Calculated properties

Calculations on a (010)-oriented surface of CHKN$_{2}$ (#19) (terminated by H over H and CN$_{2}$) with r2SCAN+rVV10 yield an out-of-plane displacement of outer hydrogen atoms (positive away from the slab centre) of 0.84 Å.
With r2SCAN, we obtain for a (111)-oriented surface of SrCaCuSi$_{3}$ (#69) (terminated by 2 Si over SrCa) an out-of-plane displacement of outer silicon atoms (positive away from the slab centre) of -0.17 Å.
With r2SCAN, we obtain for a (10-11)-oriented surface of In$_{6}$WO$_{12}$ (#148) (terminated by InO$_{2}$ over In) an out-of-plane displacement of outer indium atoms (positive away from the slab centre) of -0.22 Å.
Calculations on the (01-1) surface of CuPtF6 (P-1) (ending in half a plane of F over half a plane of F and 2 F) with r2SCAN yield an out-of-plane displacement of outer fluorine atoms (positive away from the slab centre) of 0.01 Å.
With r2SCAN+rVV10, we obtain for the (103) surface of LaScSb (I4/mmm) (ending in half a plane of Sc over Sb) an out-of-plane displacement of outer scandium atoms (positive away from the slab centre) of -0.14 Å.
With r2SCAN+rVV10, we obtain for a (10-14)-oriented surface of hexagonal GeSb$_{2}$Te$_{4}$ (#166) (terminated by half a layer of Ge over Te) an out-of-plane displacement of outer germanium atoms (positive away from the slab centre) of -0.27 Å.
With r2SCAN, we obtain for a (11-1)-oriented surface of pavonite (AgBi$_{3}$S$_{5}$) (terminated by S over BiS) an out-of-plane displacement of outer sulfur atoms (positive away from the slab centre) of -0.17 Å.
With r2SCAN+rVV10, we obtain for a (001)-oriented surface of SiTe$_{2}$ (#122) (terminated by half a layer of Te over Si) an out-of-plane displacement of outer tellurium atoms (positive away from the slab centre) of 0.14 Å.
Calculations on a (001)-oriented surface of Zr$_{2}$Ni$_{2}$GaBi (#122) (terminated by half a layer of Ni over Zr) with r2SCAN yield an out-of-plane displacement of outer nickel atoms (positive away from the slab centre) of -0.30 Å.
With r2SCAN, we obtain for a (01-12)-oriented surface of InF$_{3}$ (#167) (terminated by half a layer of F over F and In) an out-of-plane displacement of outer fluorine atoms (positive away from the slab centre) of -0.09 Å.
Calculations on the (001) surface of EuPdGa3 (Cmcm) (ending in half a plane of Ga over EuPdGa) with r2SCAN yield an out-of-plane displacement of outer gallium atoms (positive away from the slab centre) of -0.14 Å.
With r2SCAN+rVV10, we obtain for the (0001) surface of La2Al2I (P63/mmc) (ending in half a plane of I over La) an out-of-plane displacement of outer iodine atoms (positive away from the slab centre) of -0.05 Å.
With r2SCAN, we obtain for a (010)-oriented surface of Ba$_{2}$AgSi$_{3}$ (#70) (terminated by half a layer of Ba over AgSi$_{2}$) an out-of-plane displacement of outer barium atoms (positive away from the slab centre) of -0.04 Å.
Calculations on the (110) surface of GaAlTeO6 (P42nm) (ending in 3 O over Ga2Al2Te2O6) with r2SCAN yield an out-of-plane displacement of outer oxygen atoms (positive away from the slab centre) of 0.06 Å.
Calculations on a (001)-oriented surface of Rb$_{2}$Gd$_{4}$Cu$_{4}$S$_{9}$ (#12) (terminated by Cu over S) with r2SCAN yield an out-of-plane displacement of outer copper atoms (positive away from the slab centre) of -0.60 Å.
Calculations on a (101)-oriented surface of LaMgGe (#129) (terminated by La over Mg) with r2SCAN yield an out-of-plane displacement of outer lanthanum atoms (positive away from the slab centre) of -0.23 Å.
With r2SCAN, we obtain for the (100) surface of Sr3Zn4Ge4 (Immm) (ending in Sr3Zn4Ge4 over Sr3Zn4Ge4) an out-of-plane displacement of outer zinc atoms (positive away from the slab centre) of 0.01 Å.
With r2SCAN, we obtain for a (001)-oriented surface of UNi$_{2}$Ge$_{2}$ (#139) (terminated by half a layer of U over Ge) an out-of-plane displacement of outer uranium atoms (positive away from the slab centre) of -0.36 Å.
With r2SCAN+U, we obtain for the (001) surface of NbVO4 (C2/m) (ending in 2 O over V) an out-of-plane displacement of outer oxygen atoms (positive away from the slab centre) of 0.00 Å.
Calculations on a (010)-oriented surface of thortveitite-type Ca$_{2}$As$_{2}$O$_{7}$ (#12) (terminated by Ca over 2 O) with r2SCAN yield an out-of-plane displacement of outer calcium atoms (positive away from the slab centre) of -0.22 Å.
With r2SCAN, we obtain for a (011)-oriented surface of Sc$_{3}$HfCo$_{4}$ (#47) (terminated by half a layer of ScCo over ScCo and HfCo) an out-of-plane displacement of outer scandium atoms (positive away from the slab centre) of -0.21 Å and an out-of-plane displacement of outer cobalt atoms (positive away from the slab centre) of -0.29 Å.
Calculations on the (001) surface of Ba2ZrS4 (I4/mmm) (ending in S over Ba) with r2SCAN+rVV10 yield an out-of-plane displacement of outer sulfur atoms (positive away from the slab centre) of 0.02 Å.
With r2SCAN, we obtain for a (011)-oriented surface of CeYbS$_{3}$ (#63) (terminated by S over S, S and Ce$_{2}$Yb$_{2}$) an out-of-plane displacement of outer sulfur atoms (positive away from the slab centre) of -0.22 Å.
Calculations on a (001)-oriented surface of In$_{2}$SnSe$_{4}$ (#12) (terminated by half a layer of SnSe$_{2}$ over In) with r2SCAN+rVV10 yield an out-of-plane displacement of outer selenium atoms (positive away from the slab centre) of -0.05 Å and an out-of-plane displacement of outer tin atoms (positive away from the slab centre) of -0.22 Å.